With r2SCAN+D4, we obtain for SrMgCd<sub>5</sub> [I-4m2, #119] a unit cell volume (Z = 2) of 327.9 Å³.